DFT results

formula	symmetry	functional	first-neighbor distance r(Hf–C) [Å]	first-neighbor distance r(Zr–C) [Å]	first-neighbor distance r(Hf–In) [Å]
trigonal Hf₃ZrIn₂C₂	No. 156	r2SCAN	2.26	2.30	3.13